DFT results

## rutile TiO2 in P42/mnm, interstitial P
r2SCAN with HSE06 band edges results
remark: further charges may be stable
number of unpaired electrons in the +5 charge state: 0.00
number of unpaired electrons in the +4 charge state: 1

## IrAuZn2 in P4/mmm
DFT (r2SCAN) results
Ir 5d orbital occupancy per atom: 8.6
occupied Ir 5d band centre relative to E_F: -2.56 eV
Au 5d orbital occupancy per atom: 9.7
occupied Au 5d band centre relative to E_F: -5.52 eV
Zn 3d orbital occupancy per atom: 10
occupied Zn 3d band centre relative to E_F: -7.65 eV

## Tm2ReB6 in Pbam
DFT (r2SCAN) results
EFG V_zz (Re): 10.4 ×10²¹ V/m²
η_Q(Re): 0.19
magnitude of e²qQ/h at the Re site: 490 MHz
highest Re NQR frequency: 146 MHz

## HfZrO4 in P21
r2SCAN + spin-orbit coupling results
spin-splitting energy ΔE (VB): 0.00 meV
conduction-band spin splitting: 56 meV

## Ba2NbSnO6 in Fm-3m
DFT-PBEsol results
VRH Poisson's ratio: 0.298
v_L (polycrystal): 5.827 km/s
v_t (polycrystal): 3.123 km/s
elastic Debye temperature θ_D: 423.5 K

## YBiSe3 in R3m
r2SCAN and r2SCAN+rVV10 results
remark: signs depend on the cell's orientation
lattice contribution to the linear electro-optic coefficient r33: 9.46 pm/V
lattice contribution to the linear electro-optic coefficient r22: -5.91 pm/V
lattice contribution to the linear electro-optic coefficient r51: -5.30 pm/V
lattice contribution to the linear electro-optic coefficient r13: 1.34 pm/V

## CoTe2 in Pa-3
DFT (r2SCAN) results
EFG V_zz (Co): -2.93 ×10²¹ V/m²
η_Q(Co): 0.00
magnitude of e²qQ/h at the Co site: 29.7 MHz
highest Co NQR frequency: 6.37 MHz
EFG V_zz (Te): 32.3 ×10²¹ V/m²
η_Q(Te): 0.00

## KSbI4 in C2/m
r2SCAN shifted to the HSE06 gap + spin-orbit coupling results
refractive index at 589 nm at 26° to the c axis: 2.77
index of refraction at 40° to the a-axis for a wavelength of 589 nm: 2.94
RI at 589 nm (along b): 3.05

## SrBiO3 in C2/c
DFT (r2SCAN) results
energy above hull (E_hull): 14 meV/atom
cohesive energy: 4.50 eV/atom
calculated density: 7.33 g/cm3
heat of formation with spin-orbit effects included: -1.885 eV/atom

## C7H3Cl2NO4 in P-1
r2SCAN + spin-orbit coupling results
spin-splitting energy ΔE (VB): 0.00 meV
valence-band spin-splitting coefficient α: 0.00 eV Å
conduction-band spin splitting: 0.00 meV
coefficient α of the linear-in-k spin splitting in the conduction band: 0.00 eV Å

## Sc3IrAg2(010) in Cmmm, Sc2IrAg termination above Sc2Ag2
DFT (r2SCAN) results
specific surface energy: 1.4 J/m^2

## Sr2RhAg in Amm2
DFT (r2SCAN) results
remark: metallic, and in good metals electrons carry most of the heat
B/G: 2.01
longitudinal wave velocity: 3.31 km/s
transverse elastic wave velocity v_t: 1.81 km/s
Debye sound velocity v_D: 2.02 km/s
Θ_D: 198 K
glass limit of κ_lat: 0.42 W/(m·K)

## Hf3GeO8 in P-43m
DFT (r2SCAN) results
Hf RMS displacement per axis at 298 K: 0.054 angstrom
Ge RMS displacement per axis at 298 K: 0.055 angstrom
O RMS displacement per axis at 298 K: 0.069 angstrom

## TaTiVSi6 in Fmm2
DFT-PBEsol results
E_f: -0.5 eV/atom

## RaBiBS4 in C2/m
r2SCAN+rVV10 shifted to the HSE06 gap results
index of refraction at 35° to the a-axis for a wavelength of 589 nm: 2.39
refractive index at 589 nm at 24° to the c axis: 2.66
RI at 589 nm (along b): 2.96

## Pa-3 FeS2(100) on Fd-3m Ge(100)
r2SCAN+rVV10 results
interfacial work of separation: 1.34 J/m^2
closest atomic contact across the interface: 2.40 angstrom
potential step due to the interface dipole: 0.362 eV